First-principles data

Within DFT-PBEsol, AlB2-type YB2 in P6/mmm is found to have a unit-cell volume of 35.47 Å³ and a number of formula units Z of 1.
Within DFT-HSE06, ordered CuBSe₁.₅S₀.₅ in C2 is found to have a unit-cell volume (16 atoms) of 259.5 Å³.
Within SCAN+rVV10, ZrSnSe₂Te₂ in P3m1 is found to have a unit-cell volume (6 atoms) of 174.0 Å³.
zinc blende gallium phosphide was studied in GFN1-xTB (tight binding), where its unit-cell volume (8 atoms) equals 180.3 Å³ and its volume per atom equals 22.54 Å³.
Within WC, chalcopyrite ZnSnP2 in I-42d is found to have a unit-cell volume (Z = 4) of 360.2 Å³ and a volume per atom of 22.51 Å³.
Within BEEF-vdW, WZnGa₂ in I4̄m2 is found to have a unit-cell volume of 121.4 Å³ and a number of formula units Z of 2.
Y₃CuZn₂ in P4/mmm was studied in DFT-r2SCAN, where its unit-cell volume (Z = 1) equals 132.0 Å³.
Y₃Zn₂In in P4/mmm was studied in DFT (LDA), where its unit-cell volume (Z = 1) equals 132.8 Å³ and its volume per atom equals 22.14 Å³.